Simulation summary

Calculations on Ag2BiBr2F3 [P-1] with HSE yield a magnetic moment of 0.00 μB/formula unit. Calculations on RbKMnF4 [P4/mmm] with PBE+U yield a total magnetic moment of 0.00 μB per formula unit. Calculations on Hf5CN4 [R-3m] with r²SCAN yield a total magnetic moment of 0.00 μB per formula unit. With r²SCAN, we obtain for HfWO4 [C2/m] a magnetic moment of 0.00 μB/formula unit. With r²SCAN, we obtain for Ba2Mn2SbAsF2 [P4mm] a total magnetic moment per formula unit of 0.00 μB. Calculations on Sn2Nb2O7 [Pc] with r²SCAN yield a total magnetic moment of 0.00 μB/formula unit. Calculations on Pr4N2Se3 [C2/c] with r²SCAN (remark: 4f moments left out) yield a total spin moment of 0.00 μB/formula unit. With r²SCAN+rVV10, we obtain for RbCdI3·H2O [Cc] a total moment μ_tot of 0.00 μB per formula unit. With GGA-PBEsol, we obtain for CrFe2S4 [Cm] (remark: another spin order may be lower) a magnetic moment of 0.92 μB/formula unit. With r²SCAN+rVV10, we obtain for Ni2Sc2Te5 [Cm] a magnetic moment of 0.04 μB/formula unit. Calculations on Sr2Cu2O5 [P4/mmm] with GGA-PBEsol yield a total moment μ_tot of 0.57 μB per formula unit. With GGA-PBE, we obtain for Y5Cu4Si4Br2 [P-3m1] a net magnetic moment of 0.00 μB per formula unit.